Y6IrO12 [R-3, #148], +4.5% [0001] uniaxial strain, lateral dimensions fixed; GGA-PBEsol (remark: doubtful); electron effective mass 1.87 m0
Ge6SSeTe4 [P-3m1, #164]; revTPSS (remark: doubtful: the gap is so narrow that the bands may be inverted); electron effective mass 0.09 m0
CaO2 [C2/c]; r2SCAN meta-GGA; electron effective mass 1.60 m0
ordered MgHf0.5Ti0.5O3 [R3, #146]; HISS (remark: doubtful); electron effective mass 2.48 m0
ordered Ga0.2Al0.8N [I-4, #82]; rev-vdW-DF2 (remark: doubtful); electron effective mass 0.38 m0
CO2 [P42/mnm, #136]; DFT-LDA; electron effective mass 0.85 m0
Ra2HOAt [C2/m, #12]; r²SCAN+rVV10; electron effective mass 0.77 m0
CaTl2I4 [C2/m, #12]; GGA-PBEsol; electron effective mass 0.41 m0
Sr3Fe2RhO9 [P-3m1, #164]; r²SCAN+U; electron effective mass 1.30 m0
Zn3AsICl2 [Pm, #6]; r²SCAN+rVV10; electron effective mass 0.25 m0
C10H18N4O4S3 [P-1, #2]; r²SCAN+rVV10; electron effective mass 3.80 m0
AgHgS [C2/m, #12]; r²SCAN+rVV10; electron effective mass 0.32 m0